DFT results

AlIrLi4O6 in C2
functional: r²SCAN
plasma frequency: 0.57 eV
rms Fermi velocity: 1.15 ×10⁵ m/s
resistivity times mean free path: 186 ×10⁻¹⁶ Ω m²
lowest plasma frequency: 0.35 eV
highest plasma frequency: 0.77 eV
resistivity times mean free path along best axis: 109 ×10⁻¹⁶ Ω m²

SnTaV in I4mm
functional: r²SCAN
plasma frequency: 3.63 eV
rms Fermi velocity: 4.89 ×10⁵ m/s
resistivity times mean free path: 19.0 ×10⁻¹⁶ Ω m²
lowest plasma frequency: 3.50 eV
highest plasma frequency: 3.87 eV
resistivity times mean free path along best axis: 17.4 ×10⁻¹⁶ Ω m²

InP2S6 in R3
functional: r2SCAN+rVV10
plasma frequency: 1.49 eV
rms Fermi velocity: 1.88 ×10⁵ m/s
resistivity times mean free path: 45.0 ×10⁻¹⁶ Ω m²
lowest plasma frequency: 0.65 eV
highest plasma frequency: 1.77 eV
resistivity times mean free path along best axis: 32.7 ×10⁻¹⁶ Ω m²

Pt3Rh2V in Fddd
functional: r²SCAN
plasma frequency: 3.92 eV
rms Fermi velocity: 2.86 ×10⁵ m/s
resistivity times mean free path: 10.5 ×10⁻¹⁶ Ω m²
lowest plasma frequency: 3.43 eV
highest plasma frequency: 4.49 eV
resistivity times mean free path along best axis: 8.82 ×10⁻¹⁶ Ω m²

Mg3PdY in P2_1/m
functional: r²SCAN
plasma frequency: 3.81 eV
rms Fermi velocity: 5.25 ×10⁵ m/s
resistivity times mean free path: 19.2 ×10⁻¹⁶ Ω m²
lowest plasma frequency: 3.53 eV
highest plasma frequency: 4.28 eV
resistivity times mean free path along best axis: 15.8 ×10⁻¹⁶ Ω m²

BaCu2Sn2 in P4/nmm
functional: r²SCAN
plasma frequency: 5.02 eV
rms Fermi velocity: 7.11 ×10⁵ m/s
resistivity times mean free path: 14.2 ×10⁻¹⁶ Ω m²
lowest plasma frequency: 3.73 eV
highest plasma frequency: 5.55 eV
resistivity times mean free path along best axis: 11.7 ×10⁻¹⁶ Ω m²

GePdSc2 in Fm-3m
functional: r²SCAN
plasma frequency: 4.20 eV
rms Fermi velocity: 4.98 ×10⁵ m/s
resistivity times mean free path: 14.7 ×10⁻¹⁶ Ω m²

AsCuSbTe in R-3m
functional: r2SCAN+rVV10
plasma frequency: 2.94 eV
rms Fermi velocity: 4.89 ×10⁵ m/s
resistivity times mean free path: 28.7 ×10⁻¹⁶ Ω m²
lowest plasma frequency: 1.43 eV
highest plasma frequency: 3.45 eV
resistivity times mean free path along best axis: 20.9 ×10⁻¹⁶ Ω m²